* Pt7Rb2Yb2 [P-3m1, No. 164]: r²SCAN crystallographic density D_x 12.34 g/cm^3, atomisation energy per atom 4.82 eV/atom, DOS(E_F) 1.29 per eV per atom
* Co6La2Li [I4_1/amd, No. 141]: GGA-PBE calculated band gap 0.00 eV
* Ag2Br6Pd [P-31c, No. 163]: r2SCAN+rVV10 formation energy from the elements -0.36 eV/atom
* KRuF6 [R-3m]: MACE-MPA-0 (machine-learned potential) volume 17.4 Å³/atom
* Cs2Hg3Te4 [P42/mcm]: r²SCAN calculated band gap 0.47 eV
* nickel(II) selenide (NiSe) [P6_3/mmc, No. 194], fixed NiS cell: LDA magnetization M 0.00 Bohr magnetons per atom
* KLaO6Ti2 [Amm2, No. 38]: r²SCAN formation energy from the elements -3.35 eV/atom
* RuV2W [Fm-3m, No. 225]: r²SCAN formation energy from the elements -0.24 eV/atom
* OSiTe [Cmc2_1, No. 36]: r²SCAN clamped-ion dielectric permittivity ε(∞) 4.94
* As7Nb3 [Im-3m, No. 229]: r²SCAN formation energy from the elements -0.22 eV/atom
* BeS2Zn [P-4m2, No. 115]: SCAN calculated minimum direct energy gap 3.622 eV
* Zn(NO3)2 [Pa-3]: r²SCAN high-frequency dielectric constant ε_∞ (r2SCAN) 2.70